Compound & Symmetry & Case & Functional & Remark & Formation energy [eV per atom] \\
\hline
VNi2Ag & P4/mmm & - & r²SCAN+rVV10 & - & 0.05 \\
C10H14Cl2N4OZn & P-1 & - & r²SCAN+rVV10 & - & -0.24 \\
AuBe2 & Fd-3m & - & r²SCAN & - & -0.12 \\
TiTaP$_{2}$ & P$\bar{3}$m1 & - & r²SCAN & - & -1.06 \\
PbTh(AsO$_{4}$)$_{2}$ & C2/m & - & r²SCAN & - & -2.06 \\
CoPt$_{4}$Zn & P4/mmm & - & r²SCAN & - & -0.29 \\
LiEuPSe$_{4}$ & Ama2 & - & r²SCAN+rVV10 & - & -1.05 \\
CuInSn & F$\bar{4}$3m & - & r²SCAN & - & -0.01 \\
BaZrP$_{2}$ & R$\bar{3}$m & - & vdW-DF-cx & doubtful: it includes the strain energy of another functional's geometry & -1.28 \\
ordered GaSn$_{0.5}$Ge$_{0.5}$S$_{3}$ & Fdd2 & - & rev-vdW-DF2 & - & -0.53 \\
V$_{6}$PdPt & P$\bar{4}$m2 & (2,2) superlattice & PET-OMAD-S (machine-learned potential) & - & -0.31 \\
Ni2CoAl3 & P4/mmm & - & HSE06 & doubtful: it includes the strain energy of another functional's geometry & -0.64 \\